[r²SCAN+D3(BJ)] monoclinic NbVS5 in P21/m, no. 11: cell volume V = 257.7 Å³, number of atoms in the cell = 14
[HSE] monoclinic Ga2S3 in Cm, no. 8: conventional cell volume (20 atoms) = 486.9 Å³
[PET-OMat-S (machine-learned potential)] monoclinic Ag3P11 in Cm, no. 8: cell volume V = 583.2 Å³, number of formula units Z = 2
[GGA-PBEsol] triclinic In2AlGa3As6 in P1, no. 1: cell volume = 292.6 Å³, number of atoms in the cell = 12
[GGA-PBEsol] cubic NaKBr2 in Fm-3m, no. 225: volume of the unit cell = 442.6 Å³, number of formula units Z = 4
[LAK] benitoite (BaTiSi3O9): volume of the conventional unit cell (28 atoms) = 378.6 Å³, volume per atom = 13.52 Å³
[PET-OMat-S (machine-learned potential)] Ga2AlP3 in Imm2: volume of the conventional unit cell = 250.5 Å³, number of formula units Z = 2
[DFT-LDA] CdI2-type SnSe2: unit-cell volume (3 atoms) = 73.59 Å³
[DFT-LDA] tetragonal NbIr2 in I4/mmm, no. 139: volume of the unit cell (Z = 2) = 91.42 Å³
[MACE-MPA-0 (machine-learned potential)] BeAlGaO4 in P21/m: cell volume (Z = 2) = 155.7 Å³
[PET-MAD-S 1.6 (machine-learned potential)] ThCr2Si2-type LaCo2Si2 in I4/mmm: cell volume (10 atoms) = 159.7 Å³, volume per atom = 15.97 Å³
[GGA-PBEsol] orthorhombic LiMgAu2 in Cmmm, no. 65 (remark: doubtful: it relaxed to a cell whose proportions differ from the given one's by over 8%): unit cell volume (Z = 2) = 126.7 Å³, volume per atom = 15.83 Å³
[GGA-PBE] hexagonal NiCu in P-6m2, no. 187: unit cell volume = 22.62 Å³, number of atoms in the cell = 2
[r²SCAN] tetragonal La2YMn3P3O3 in P4/nmm, no. 129: unit cell volume (Z = 2) = 420.7 Å³, volume per atom = 17.53 Å³
[MACE-MPA-0 (machine-learned potential)] RbFeS2 in C2/c: unit cell volume = 399.6 Å³, number of atoms in the cell = 16
[r²SCAN+rVV10] tetragonal Tl2ZnTe4 in I-42d, no. 122: unit cell volume = 951.2 Å³, number of formula units Z = 4
[PET-MAD-S 1.6 (machine-learned potential)] monoclinic Ga3AlB2P6 in Cm, no. 8: cell volume V (24 atoms) = 410.8 Å³, volume per atom = 17.12 Å³
[DFT-LDA] C14 TaCr2: volume of the unit cell = 157.6 Å³, number of atoms in the cell = 12, volume per atom = 13.13 Å³
[r²SCAN+rVV10] cubic Cs2TlRhBr6 in Fm-3m, no. 225: unit cell volume (40 atoms) = 1352 Å³
[GGA-PBE] orthorhombic BePO2F3 in I212121, no. 24: unit cell volume = 489.4 Å³, number of atoms in the cell = 28
[r²SCAN+rVV10] rhombohedral AcAlF6 in R-3, no. 148: unit cell volume (hexagonal axes) = 285.1 Å³, number of atoms in the cell = 24, volume per atom = 11.88 Å³
[GGA-PBEsol] rhombohedral Ti2ScN in R-3m, no. 166: unit cell volume (hexagonal axes, Z = 3) = 175.7 Å³
[r²SCAN+rVV10] monoclinic Rb2SiS3 in C2/m, no. 12: volume of the unit cell (Z = 4) = 696.5 Å³
[r²SCAN] In4AlN4Sb in R3m: volume of the conventional unit cell (hexagonal axes, 30 atoms) = 532.8 Å³